First-principles data

When La2MnRhSi4 (Amm2) is calculated with r2SCAN meta-GGA, the product of resistivity and electron mean free path along the least favourable axis is 40.8 ×10⁻¹⁶ Ω m².